Calculated properties

r²SCAN predicts that Ba4 Na1 O12 Sb3 (space group Im-3m) has a rms displacement along one axis at 298 K (Na) of 0.082 Å, a rms displacement along one axis at 298 K (Ba) of 0.081 Å, a rms displacement along one axis at 298 K (Sb) of 0.054 Å and a rms displacement along one axis at 298 K (O) of 0.093 Å.
r²SCAN gives SrCaTi2Ge2O10 (space group P21) a rms displacement along one axis at 298 K (Sr) of 0.096 Å, a rms displacement along one axis at 298 K (Ca) of 0.093 Å, a rms displacement along one axis at 298 K (Ti) of 0.069 Å, a rms displacement along one axis at 298 K (Ge) of 0.064 Å and a rms displacement along one axis at 298 K (O) of 0.086 Å.
r²SCAN predicts that Sr2AgBiO6 (space group P21/c) has a rms displacement along one axis at 298 K (Ag) of 0.076 Å, a rms displacement along one axis at 298 K (Sr) of 0.096 Å, a rms displacement along one axis at 298 K (Bi) of 0.073 Å and a rms displacement along one axis at 298 K (O) of 0.102 Å.
r²SCAN gives Mg3 Si2 Sr1 (space group C2/m) a rms displacement along one axis at 298 K (Sr) of 0.106 Å, a rms displacement along one axis at 298 K (Mg) of 0.105 Å and a rms displacement along one axis at 298 K (Si) of 0.095 Å.